Calculated properties

DFT-r2SCAN gives manganese antimony nitride (P-4m2) a magnetization M of 0.00 μB/atom.
DFT-r2SCAN predicts that RbMn2SbO (I4mm) has a magnetization M of 0.00 μB/atom.